DFT results

| Crystal | Space group | Case | Method | Remark | Unpaired electrons (charge +2) | Unpaired electrons (charge +1) | Unpaired electrons (charge 0) |
|---|---|---|---|---|---|---|---|
| rhombohedral MgCsH3 | No. 166 | Mg self-interstitial | r²SCAN with HSE06 band edges | further charges may be stable | 0.00 | 1 | 0.00 |